Calculated properties

Sn₃Au₄MgSr₂ (space group P4̄m2) / r2SCAN / real dielectric function ε1(633 nm) -2.2 / imaginary relative permittivity (2nk) at 633 nm 17
UPa₂Rb₃As₆ (space group C2/m) / r2SCAN+rVV10 / hull distance 17 meV atom⁻¹ / crystal binding energy relative to isolated atoms 4.30 eV/atom / density ρ 6.28 g cm⁻³ / ΔEf with SOC -0.943 eV/atom
Cu₂SiSe₃ (space group Cc) / r2SCAN (remark: without LO-TO splitting) / ω_max(Γ) 429 1/cm
Y2NiGaSi5 (space group Amm2) / r2SCAN / magnetization M 0.0 μB/atom